First-principles data

HSE06 gives rhombohedral perovskite cesium germanium bromide a calculated smallest direct band-gap energy Eg,dir of 1.37 eV. HSE06 predicts that CuBr-IV (P4/nmm) has a calculated smallest direct band-gap energy Eg,dir of 2.52 eV. As measured, CuBr (γ, F-43m) has a band gap of 3.08 eV (0 K, direct). HSE06 gives cubic aluminum orthoborate (P2_13) a calculated smallest direct band-gap energy Eg,dir of 7.50 eV. HSE06 gives Ba2HgMoO6 (Fm-3m) a calculated smallest direct band-gap energy Eg,dir of 3.56 eV, a density of 7.42 g/cm3 and an E_compound − E_competing phases of 146 meV per atom. HSE06 predicts that tetragonal calcium carbide (I4/mmm) has a calculated smallest direct band-gap energy Eg,dir of 3.71 eV. r2SCAN gives tetragonal InOsTcO6 (P-42_1m) a calculated smallest direct band-gap energy Eg,dir of 0.32 eV. r2SCAN gives monoclinic Sr2LaOsO6 (P2_1/c) a calculated smallest direct band-gap energy Eg,dir of 1.33 eV. HSE06 gives LiYCl2 (P63/mmc) a calculated smallest direct band-gap energy Eg,dir of 1.34 eV. HSE06 predicts that tetragonal RbCl5 (I4/mmm) has a calculated smallest direct band-gap energy Eg,dir of 3.87 eV. HSE06 gives triclinic Ag3Au5S4 (P1) a calculated smallest direct band-gap energy Eg,dir of 1.12 eV. HSE06 gives tetragonal Be2B2O5 (I-42m) a calculated smallest direct band-gap energy Eg,dir of 8.25 eV. r²SCAN+U+rVV10 gives triclinic NaFe2O4 (P-1) a calculated smallest direct band-gap energy Eg,dir of 0.75 eV.